Calculated properties

Q: What does PBEsol+DMFT give for KRuPb2O6 (010) [P21/c] (slab thickness = 6.3 Å)?
A: The electronic heat capacity coefficient γ is 23.96 mJ/(mol K²).

Q: What does DFT (r2SCAN) give for Pt9In2Sn [P4/mmm]?
A: The energy above hull is 2 meV/atom, the cohesive energy is 5.36 eV/atom, the states at Fermi level is 0.65 per eV per atom, the unenhanced Sommerfeld coefficient is 18.2 mJ/(mol K²), the density is 17.97 g/cm³ and the formation energy with spin-orbit coupling is -0.395 eV/atom.

Task: estimate the r2SCAN+rVV10 result for Bi2In2Te5 [P-3m1].
Answer: isochoric heat capacity (50 K) 144.0 J/(mol K), isochoric heat capacity (100 K) 197.1 J/(mol K), isochoric heat capacity (200 K) 216.9 J/(mol K), isochoric heat capacity (298 K) 221.4 J/(mol K), isochoric heat capacity (600 K) 223.2 J/(mol K) and isochoric heat capacity (1000 K) 224.1 J/(mol K)

Q: What does DFT (r2SCAN) give for Ti2NbMo3 [Cmmm]?
A: The energy above hull is 73 meV/atom, the cohesive energy is 5.50 eV/atom, the states at Fermi level is 1.38 per eV per atom, the unenhanced Sommerfeld coefficient is 19.56 mJ/(mol K²) and the density is 8.22 g/cm³.

Task: estimate the DFT (r2SCAN) result for La2Rh3GeSi4 [P-4m2].
Answer: energy above hull 87 meV/atom, cohesive energy 5.57 eV/atom, states at Fermi level 0.45 per eV per atom, unenhanced Sommerfeld coefficient 10.7 mJ/(mol K²) and density 7.13 g/cm³

Task: estimate the DFT (r2SCAN) result for TlHPO3 [P21/c].
Answer: isochoric heat capacity (50 K) 37.2 J/(mol K), isochoric heat capacity (100 K) 56.4 J/(mol K), isochoric heat capacity (200 K) 79.2 J/(mol K), isochoric heat capacity (298 K) 94.2 J/(mol K), isochoric heat capacity (600 K) 121.8 J/(mol K) and isochoric heat capacity (1000 K) 135.6 J/(mol K)

Task: estimate the DFT (r2SCAN) result for BaCu5Si2 [Immm].
Answer: energy above hull 89 meV/atom, cohesive energy 3.99 eV/atom, states at Fermi level 0.29 per eV per atom, unenhanced Sommerfeld coefficient 5.52 mJ/(mol K²) and density 6.13 g/cm³

Task: estimate the DFT (r2SCAN) result for Hf3CAs [Cmcm].
Answer: energy above hull 0.0 meV/atom, cohesive energy 6.94 eV/atom, states at Fermi level 0.36 per eV per atom, unenhanced Sommerfeld coefficient 4.20 mJ/(mol K²), density 12.52 g/cm³ and formation energy with spin-orbit coupling -1.031 eV/atom

Task: estimate the DFT (r2SCAN) result for Sr3RhCu [P21/m].
Answer: energy above hull 66 meV/atom, cohesive energy 3.07 eV/atom, states at Fermi level 0.38 per eV per atom, unenhanced Sommerfeld coefficient 4.50 mJ/(mol K²) and density 4.48 g/cm³

Q: What does PBEsol+DMFT give for CoNi2Se4 [C2/m]?
A: The electronic heat capacity coefficient γ is 13.510 mJ/(mol K²).

Task: estimate the r2SCAN, harmonic result for Sc7HfIr16Al8 [Fm-3m].
Answer: ratio of the lowest phonon gap's upper edge to its lower (1 if there is no gap) by r2SCAN 1.12, zero-point energy by r2SCAN 38.0 meV per atom and vibrational entropy at 298 K by r2SCAN 938 J/(mol K)

Task: estimate the PBEsol+DMFT result for CoTa2Se6 [C2/m].
Answer: electronic heat capacity coefficient γ 64.386 mJ/(mol K²)

Q: What does DFT (r2SCAN) give for Pd-alloyed Ni3In7 (Pd site fraction 1/6 on the Ni sublattice)?
A: The volume change on forming from the elements is -9.50 %, the heat of formation is -0.2277 eV/atom and the energy above competing phases is 0.0018 eV/atom.

Q: What does r2SCAN, harmonic, at constant volume give for SrO3 [Aea2]?
A: The harmonic heat capacity at 298 K by r2SCAN is 78.4 J/(mol K).

Task: estimate the PBEsol+DMFT result for Sc2MnCuAl4 [Amm2].
Answer: electronic heat capacity coefficient γ 45.592 mJ/(mol K²)

Q: What does r2SCAN+U, quasi-harmonic to first order, at constant pressure, with the electrons' part, if any give for MgMnO2 [R-3m]?
A: The heat capacity at constant pressure at 300 K by r2SCAN+U is 82.0 J/(mol K).

Task: estimate the r2SCAN+rVV10, harmonic result for La2AsI2 [P-3m1].
Answer: top of the phonon spectrum by r2SCAN 189 cm⁻¹, vibrational entropy at 298 K by r2SCAN 224.5 J/(mol K) and frequency of the most imaginary phonon by r2SCAN with dispersion forces (negative, or 0 if there is none) 0 cm⁻¹

Task: estimate the DFT (r2SCAN) result for Y2Ag3Zn [Fmmm].
Answer: energy above hull 49 meV/atom, cohesive energy 3.35 eV/atom, states at Fermi level 0.71 per eV per atom, unenhanced Sommerfeld coefficient 10.02 mJ/(mol K²) and density 7.32 g/cm³

Task: estimate the DFT (r2SCAN) result for Li2AgSbS4 [I-4].
Answer: vibrational entropy (50 K) 37.6 J/(mol K), vibrational entropy (100 K) 89.6 J/(mol K), vibrational entropy (200 K) 180.0 J/(mol K), vibrational entropy (298 K) 248.0 J/(mol K), vibrational entropy (600 K) 378.4 J/(mol K) and vibrational entropy (1000 K) 478.4 J/(mol K)

Q: What does DFT (r2SCAN) give for Ti2V2Mo3 [R-3m]?
A: The energy above hull is 38 meV/atom, the cohesive energy is 5.16 eV/atom, the states at Fermi level is 0.93 per eV per atom, the unenhanced Sommerfeld coefficient is 15.26 mJ/(mol K²) and the density is 7.53 g/cm³.

Q: What does DFT (r2SCAN) give for CuAl co-doped with Pt (4 of 10 Cu sites) and Bi (5 of 10 Al sites) (remark: it fails the test of stability)?
A: The volume change on forming from the elements is -5.07 %, the heat of formation is -0.248 eV/atom and the energy above competing phases is 0.25 eV/atom.

Task: estimate the DFT (r2SCAN) result for Rb4AcPa3O12 [Im-3m].
Answer: energy above hull 83 meV/atom, cohesive energy 6.01 eV/atom, states at Fermi level 0.44 per eV per atom, unenhanced Sommerfeld coefficient 21.0 mJ/(mol K²), density 6.78 g/cm³ and formation energy with spin-orbit coupling -3.067 eV/atom

Q: What does DFT (r2SCAN) give for MnRuIr2 [P4/mmm]?
A: The energy above hull is 93 meV/atom, the cohesive energy is 6.11 eV/atom, the states at Fermi level is 0.81 per eV per atom, the unenhanced Sommerfeld coefficient is 7.60 mJ/(mol K²), the density is 16.31 g/cm³ and the formation energy with spin-orbit coupling is -0.176 eV/atom.

Q: What does DFT (r2SCAN) give for Hf2ZrNi4Bi2Sb2 [I-42m]?
A: The vibrational entropy (50 K) is 38 J/(mol K), the vibrational entropy (100 K) is 129 J/(mol K), the vibrational entropy (200 K) is 279 J/(mol K), the vibrational entropy (298 K) is 381 J/(mol K), the vibrational entropy (600 K) is 566 J/(mol K) and the vibrational entropy (1000 K) is 706 J/(mol K).

Q: What does PET-MAD, harmonic, on a structure that the potential relaxed and DFT didn't give for Cu5AlO4 [P-3m1]?
A: The ratio of the lowest phonon gap's upper edge to its lower (1 if there is no gap) by a learned potential is 1.11, the zero-point energy by a learned potential is 59.5 meV per atom and the vibrational entropy at 298 K by a learned potential is 250 J/(mol K).

Task: estimate the DFT (r2SCAN) result for Zn6Ga8Sn [R-3].
Answer: energy above hull 107 meV/atom, cohesive energy 2.21 eV/atom, states at Fermi level 0.29 per eV per atom, unenhanced Sommerfeld coefficient 10.3 mJ/(mol K²), density 6.71 g/cm³ and formation energy with spin-orbit coupling 0.108 eV/atom

Task: estimate the DFT (r2SCAN) result for BaIr2GaB [I4mm].
Answer: energy above hull 28 meV/atom, cohesive energy 5.66 eV/atom, states at Fermi level 0.13 per eV per atom, unenhanced Sommerfeld coefficient 1.60 mJ/(mol K²), density 10.01 g/cm³ and formation energy with spin-orbit coupling -0.581 eV/atom

Q: What does DFT (r2SCAN) give for Sc2Mn3Si [C2]?
A: The energy above hull is 47 meV/atom, the cohesive energy is 4.10 eV/atom, the states at Fermi level is 0.77 per eV per atom, the unenhanced Sommerfeld coefficient is 10.92 mJ/(mol K²) and the density is 4.76 g/cm³.

Q: What does r2SCAN, quasi-harmonic to first order, at constant pressure, with the electrons' part, if any give for MgTa2N3 [P63/mcm]?
A: The heat capacity at constant pressure at 300 K by r2SCAN is 108.6 J/(mol K).

Task: estimate the DFT (r2SCAN) result for Ni3Pd2In8 [Cmmm].
Answer: energy above hull 48 meV/atom, cohesive energy 3.48 eV/atom, states at Fermi level 0.43 per eV per atom, unenhanced Sommerfeld coefficient 13.1 mJ/(mol K²) and density 8.72 g/cm³

Q: What does r2SCAN+rVV10 give for TcO3F (pertechnetyl fluoride) [P21/c]?
A: The isochoric heat capacity (50 K) is 19.0 J/(mol K), the isochoric heat capacity (100 K) is 42.5 J/(mol K), the isochoric heat capacity (200 K) is 74.0 J/(mol K), the isochoric heat capacity (298 K) is 90.5 J/(mol K), the isochoric heat capacity (600 K) is 112.0 J/(mol K) and the isochoric heat capacity (1000 K) is 119.5 J/(mol K).

Q: What does DFT (r2SCAN) give for PtGa co-doped with Ni (1 of 12 Pt sites) and Al (4 of 12 Ga sites)?
A: The volume change on forming from the elements is -11.7 %, the heat of formation is -0.796 eV/atom and the energy above competing phases is 0.0013 eV/atom.